BaVAsO6 (P-31m) was studied in r²SCAN, where its cell volume V (18 atoms) equals 245.0 Å³ and its volume per atom equals 13.61 Å³. Within SevenNet-0 (machine-learned potential), Al2NP (R-3m, no. 166) is found to have a cell volume V (hexagonal axes, Z = 3) of 140.6 Å³ and a volume per atom of 11.72 Å³. CuZn2O3 (P3m1) was studied in r²SCAN, where its cell volume V (6 atoms) equals 70.01 Å³. aluminum titanium nitride (AlTiN2) (R-3m, no. 166) was studied in r²SCAN, where its cell volume V (hexagonal axes) equals 107.0 Å³, its number of formula units Z equals 3 and its volume per atom equals 8.920 Å³. Within GGA-PBE, HfNbGa4 (Pmmm) is found to have a cell volume V of 104.3 Å³, a number of atoms in the cell of 6 and a volume per atom of 17.38 Å³. Al8P7N (R3m, no. 160) was studied in MACE-MPA-0 (machine-learned potential), where its cell volume V (hexagonal axes, 48 atoms) equals 932.8 Å³. Within PET-OMAD-S (machine-learned potential), magnesium aluminum indium sulfide (Mg2Al3InS8) (R-3m, no. 166) is found to have a cell volume V (hexagonal axes, 42 atoms) of 820.4 Å³. Within PBE+D3(BJ), HfSeTe (P3m1, no. 156) is found to have a cell volume V (3 atoms) of 79.73 Å³ and a volume per atom of 26.58 Å³. Within GGA-PBE, bismuth scandium oxide (BiScO3) (R3c, no. 161) is found to have a cell volume V (hexagonal axes, 30 atoms) of 421.3 Å³ and a volume per atom of 14.04 Å³. intermetallic Mo4RuRh7Co4 (Fmm2, no. 42) was studied in PET-OMat-S (machine-learned potential), where its cell volume V equals 862.4 Å³ and its number of atoms in the cell equals 64. Within r2SCAN+D3(BJ), AgSeO3 (C2/m, no. 12) is found to have a cell volume V (Z = 4) of 313.1 Å³ and a volume per atom of 15.65 Å³. potassium calcium lead iodide (K2CaPbI6) (Fm-3m, no. 225) was studied in MACE-MPA-0 (machine-learned potential), where its cell volume V (40 atoms) equals 2001 Å³ and its volume per atom equals 50.01 Å³. Within GGA-PBEsol, SrZn2TeO6 (R-3, no. 148) is found to have a cell volume V (hexagonal axes, 30 atoms) of 410.9 Å³. vanadium tungsten germanide (VWGe4) (C2/m, no. 12) was studied in r²SCAN, where its cell volume V (12 atoms) equals 177.2 Å³ and its volume per atom equals 14.77 Å³. Within r²SCAN, L10 NiPt (P4/mmm, no. 123) is found to have a cell volume V (Z = 1) of 26.24 Å³. tungsten nitride (WN) (P6_3mc, no. 186) was studied in SevenNet-l3i5 (machine-learned potential), where its cell volume V equals 47.79 Å³ and its number of atoms in the cell equals 4. Within DFT-LDA, MoSTe (Cm, no. 8) is found to have a cell volume V of 381.4 Å³ and a number of formula units Z of 6. Within GGA-PBEsol, hexagonal-diamond Ge (P63/mmc) is found to have a cell volume V (4 atoms) of 91.79 Å³ and a volume per atom of 22.95 Å³. LuAlO3 (Cm) was studied in GGA-PBE, where its cell volume V (Z = 4) equals 226.6 Å³. intermetallic MnCo3 (Pmm2, no. 25) was studied in PET-OMat-S (machine-learned potential), where its cell volume V (4 atoms) equals 43.17 Å³. Within r²SCAN, CsU2Se6 (Immm) is found to have a cell volume V (18 atoms) of 538.6 Å³. Within HSEsol, CsRb2BiF6 (R3) is found to have a cell volume V (hexagonal axes, Z = 3) of 690.2 Å³. intermetallic TaRuFeAl (F-43m, no. 216) was studied in GGA-PBEsol, where its cell volume V (16 atoms) equals 216.0 Å³ and its volume per atom equals 13.50 Å³. Within r2SCAN+rVV10, strontium calcium oxide (Sr2CaO3) (P-3m1, no. 164) is found to have a cell volume V of 95.04 Å³ and a number of atoms in the cell of 6.